CoNbSi (Pnma) was studied in DFT (r2SCAN), where its electronic density of states at the Fermi level N(EF) equals 0.25 per eV per atom.
Nb3GeC (Cmcm) was studied in DFT (r2SCAN), where its electronic density of states at the Fermi level N(EF) equals 0.45 per eV per atom.
Within DFT (r2SCAN), Sc2HfNi9 (P63/mmc) is found to have an electronic density of states at the Fermi level N(EF) of 0.83 per eV per atom.
ZnPd14Rh (Amm2) was studied in DFT (r2SCAN), where its electronic density of states at the Fermi level N(EF) equals 1.08 per eV per atom.
Within DFT (r2SCAN), Sc3P2Se (P-3m1) is found to have an electronic density of states at the Fermi level N(EF) of 0.24 per eV per atom.
Ga2Au2HfBa (P-6m2) was studied in DFT (r2SCAN), where its electronic density of states at the Fermi level N(EF) equals 0.53 per eV per atom.
Within DFT (r2SCAN), Al8MgY3 (P3m1) is found to have an electronic density of states at the Fermi level N(EF) of 0.55 per eV per atom.
Within DFT (r2SCAN), Fe2Ta (P63/mmc) is found to have an electronic density of states at the Fermi level N(EF) of 0.84 per eV per atom.
Zn6VMg (P4/mmm) was studied in DFT (r2SCAN), where its electronic density of states at the Fermi level N(EF) equals 0.29 per eV per atom.
Within DFT (r2SCAN), Ni2HfScSb2 (I-42d) is found to have an electronic density of states at the Fermi level N(EF) of 0.38 per eV per atom.
Zn6Ir5Ni (Cmmm) was studied in DFT (r2SCAN), where its electronic density of states at the Fermi level N(EF) equals 0.51 per eV per atom.
Ag3Cu2Sc3 (P-62m) was studied in DFT (r2SCAN), where its electronic density of states at the Fermi level N(EF) equals 0.54 per eV per atom.